DFT results

hybrid DFT (HSE06) predicts that K$_2$TaCl$_6$ (potassium hexachlorotantalate(IV)) [I4/mmm, no. 139] has a computed E$_g$ of 1.37 eV. DFT (r2SCAN) gives FeHf$_6$Sb$_2$ [P$\bar{6}$2m, no. 189] a number of electrons in occupied 5d states per Hf atom of 3.1, a centre of gravity of the occupied Hf 5d states with respect to the Fermi energy of -1.96 eV, a number of electrons in occupied 3d states per Fe atom of 6.8, a centre of gravity of the occupied Fe 3d states with respect to the Fermi energy of -2.18 eV, a number of electrons in occupied 5s states per Sb atom of 1.4 and a centre of gravity of the occupied Sb 5s states with respect to the Fermi energy of -10.59 eV. hybrid DFT (HSE06) predicts that P on Si's site next to a vacancy of O in HfSiO4 [I41/amd] has a binding energy for ($\mathrm{P_{Si}}$–$\mathrm{V_{O}}$)$^{3+}$ from $\mathrm{P_{Si}}^{+}$ + $\mathrm{V_{O}}^{2+}$ (energy released on pairing) of -0.88 eV, a binding energy for ($\mathrm{P_{Si}}$–$\mathrm{V_{O}}$)$^{+}$ from $\mathrm{P_{Si}}^{+}$ + $\mathrm{V_{O}}^{0}$ (energy released on pairing) of 1.09 eV, a binding energy for ($\mathrm{P_{Si}}$–$\mathrm{V_{O}}$)$^{-}$ from $\mathrm{P_{Si}}^{-}$ + $\mathrm{V_{O}}^{0}$ (energy released on pairing) of 1.05 eV and a binding energy for ($\mathrm{P_{Si}}$–$\mathrm{V_{O}}$)$^{3-}$ from $\mathrm{P_{Si}}^{-}$ + $\mathrm{V_{O}}^{2-}$ (energy released on pairing) of 1.97 eV. DFT (r2SCAN) predicts that Sc5Au3 [P63/mcm] has a volume per atom of 20.7 Å³ per atom. r2SCAN+rVV10 with HSE06 band edges gives cubic CdS(110) grown on orthorhombic MgB$_7$(010) a valence band offset (film relative to the substrate) of -1.43 eV and a conduction band offset (film relative to the substrate) of -1.47 eV. rev-vdW-DF2 gives AgAu [P4/nmm, no. 129] a near-Fermi-level density of states (DOS, window half-width ≈ 0.2 eV) of 0.298 states/eV per atom and a Fermi velocity averaged over the Fermi surface of 11.28 10⁵ m/s. DFT (r2SCAN) gives HfTi3N4 [Cmmm] a K$_0$ of 285 GPa. DFT (r2SCAN) predicts that Zn$_2$Ir$_3$Hf [Cmmm, no. 65] has a hafnium electric field gradient (EFG) asymmetry parameter of 0.86.